DFT results

Formula	Space group	System	Method	Result
PbTi(PO4)2	C2/c	hole carriers	HSE06 + SOC	Seebeck coefficient at 600 K (doping 1e+18 per cm³) 778 μV/K; Seebeck coefficient at 600 K (doping 1e+19 per cm³) 580 μV/K; Seebeck coefficient at 600 K (doping 1e+20 per cm³) 381 μV/K; Seebeck coefficient at 600 K (doping 1e+21 per cm³) 177 μV/K
Ag2InBSe4	I-4	free carriers (electrons)	r2SCAN + SOC	Seebeck coefficient at 600 K (doping 1e+18 per cm³) -315 μV/K; Seebeck coefficient at 600 K (doping 1e+19 per cm³) -141 μV/K; Seebeck coefficient at 600 K (doping 1e+20 per cm³) -45 μV/K